r2SCAN predicts that Co8FeS8 (Fm-3m) has a real part of the dielectric function at 633 nm of 17 and an ε_2 at 633 nm of 34.

a learned potential, on slabs that it relaxed and DFT didn't predicts that Ca4Sb5 (I4/mmm) (face: (0 0 1)) has a Wulff-averaged surface energy from slabs optimized by a machine learning interatomic potential without DFT relaxation of 0.30 J/m², an area fraction of the dominant facet family in the Wulff shape (MLIP-relaxed slabs, no DFT relaxation) of 62 %, a flatness of the Wulff construction from slabs optimized with a machine-learned interatomic potential and not with DFT of 1, an equilibrium crystal shape (ECS) elongation from MLFF-relaxed slabs without DFT relaxation of 1.73, a Wulff shape sphericity (MLIP-relaxed slabs, no DFT relaxation) of 0.89 and a {001} contribution to the surface area of the equilibrium crystal shape (ECS), from slabs optimized with an ML potential rather than DFT of 0.00 %.

r2SCAN+rVV10 gives AlSbSe4 (C2/m) a C46 of -4.4 GPa.

r2SCAN+rVV10 predicts that the Ta2Si(101) (I4/mcm)/TiC(100) (Fm-3m) interface has a W_sep of 3.59 J/m², a closest atomic contact across the interface of 2.01 Å and a Φ(Ta2Si) − Φ(TiC) of -0.519 eV.

r2SCAN+rVV10 predicts that GaKSe2 (111) (#15) has a surface energy γ of 0.43 J/m².

r2SCAN predicts that ordered ScHf0.5Zr0.5As2 (#10) has a plasma frequency ω_p of 4.83 eV, an RMS Fermi velocity of 6.59 ×10⁵ m/s, a product of electrical resistivity ρ and carrier mean free path λ of 14.7 ×10⁻¹⁶ Ω m², a minimum plasma frequency of 4.55 eV, a maximum plasma frequency of 5.01 eV and a resistivity–mean free path product along the best axis of 13.8 ×10⁻¹⁶ Ω m².

DD-RSH-CAM predicts that interstitial H in Ag3NbS4 (P-43m) has a donor level (+1/0) above E_v of 1.57 eV, a donor level (+1/0) below E_c of 1.83 eV, an acceptor level (0/−1) above E_v of 2.65 eV and an acceptor level (0/−1) below E_c of 0.74 eV.

r2SCAN predicts that Pd5Ga2Ge (Pbam) has a volume of 14.8 A^3/atom.

r2SCAN predicts that Y3PSe2 (P-3m1) has a ρ of 5.346 g/cc, a mean nearest-neighbor separation of 2.829 Å, a lattice parameter a of 4.043 Å, a unit cell dimension c of 10.00 Å and an avg. NN distance at the Se site (6 neighbors) of 2.914 Å.

LDA gives C4H8N2O2Se (#2) (-3% uniaxial strain along [010]) (remark: doubtful) an effective mass of electrons of 3.48 m0.

r2SCAN gives CuPt2Mg3La3 (#189) a volume-normalized absorption cross section of a small nanosphere in water (400–700 nm) of 25 μm²/μm³ and a volume-normalized absorption cross section of a small nanosphere in water (700–1350 nm) of 5.1 μm²/μm³.

revTPSS predicts that Ca4LaO10B3 (#8) has a bulk modulus B of 96 GPa.

r2SCAN+rVV10 gives PdB2F8 (#12) a Pugh ratio (K/G) of 2.27, a longitudinal sound velocity of 3.21 km/s, a v_t of 1.69 km/s, a Debye velocity of 1.89 km/s, a Debye temperature of 249 K and a κ_L,min of 0.72 W/mK.

r2SCAN gives Ru3La2Si (#166) a net magnetization of 0.00 μB per atom.

HSE06 predicts that a magnesium dopant on a copper site in HfCu2Te3 (#12) (site 4i at 0.05 0 0.15) has a donor level (+1/0) above E_v of 0.49 eV and a donor level (+1/0) below E_c of 0.06 eV.

PBEsol gives NiRh4 (#71) a density of electronic states g(E) within roughly 0.2 eV on either side of the Fermi level of 1.507 states/eV per atom, a modulus of rigidity (Hill average) of 148.7 GPa, a Young's modulus (Voigt–Reuss–Hill average) of 379.6 GPa, a Hill-averaged Poisson ratio of 0.276, a polycrystalline P-wave velocity of 6.314 km/s and an aggregate shear-wave velocity V_S of 3.512 km/s.

r2SCAN+rVV10 predicts that ordered SnTe0.5Se0.5 (#26) has an avg. Bader charge (Sn) of 0.76 e, an avg. Bader charge (Te) of -0.66 e and an avg. Bader charge (Se) of -0.86 e.

r2SCAN gives In3RhSc3Ge2 (#189) a volume-normalized absorption cross section of a small nanosphere in water (400–700 nm) of 9.5 μm²/μm³ and a volume-normalized absorption cross section of a small nanosphere in water (700–1350 nm) of 3.7 μm²/μm³.

r2SCAN+SOC gives AlGa4Fe (#140) an orbital moment of Fe for c-axis magnetisation of 0.058 Bohr magnetons.

r2SCAN+rVV10 predicts that SnPtS4 (#12) (at 600 K) has an a-axis lattice thermal conductivity of a single 100 nm grain of 0.96 W/mK, a grain-interior phonon thermal conductivity parallel to b at 100 nm grain size of 12 W/mK and a grain-interior phonon thermal conductivity parallel to c at 100 nm grain size of 9.8 W/mK.

r2SCAN+U gives RhNiY2O6 (#14) (at 600 K) an a-axis lattice thermal conductivity of a single 100 nm grain of 2.3 W/mK, a grain-interior phonon thermal conductivity parallel to b at 100 nm grain size of 2.5 W/mK and a grain-interior phonon thermal conductivity parallel to c at 100 nm grain size of 2.2 W/mK.

LDA gives Al5GaN6 (#157) a hole effective mass m_h* harmonically averaged over directions of 0.702 m0.

r2SCAN+U predicts that CrWO4 (P21/c) has a ∂E_g/∂p of -3.3 meV/GPa, a computed ∂E_g/∂(ln V) of 0.78 eV, a fractional change in magnetic moment per fractional change in volume of 0.25 and a bulk modulus under hydrostatic loading of 238 GPa.

r2SCAN+rVV10 gives InBa3P (#12) a D(E_F) of 0.42 per eV per atom.